{"formula": "P6_3/mmc WS2(0001) on a P-3m1 Ge2Sb2Te5(0001) substrate", "xc": "r²SCAN+rVV10", "work of separation [J/m²]": 0.275, "shortest distance across [Å]": 3.54, "interface dipole [eV]": 0.0727}
{"formula": "I4_1/amd ZrSiO4(100) on a F-43m BeS(111)B substrate", "xc": "r²SCAN+rVV10", "work of separation [J/m²]": 1.12, "shortest distance across [Å]": 1.55, "interface dipole [eV]": -1.71}
{"formula": "Pb-terminated tetragonal perovskite-structured PbTiO3(100) covered by Os(0001)", "xc": "r²SCAN+rVV10", "remark": "this method failed a lab check: a work of adhesion's change between two substrates", "work of separation [J/m²]": 1.04, "work of adhesion (at most twice the metal's surface energy) [J/m²]": 1.04, "contact angle [degrees]": 136}
{"formula": "Pnma Cd2GeAs4(100) on a P-3m1 Ge2Sb2Te5(0001) substrate", "xc": "r²SCAN+rVV10", "work of separation [J/m²]": 0.357, "shortest distance across [Å]": 2.70, "interface dipole [eV]": 0.633}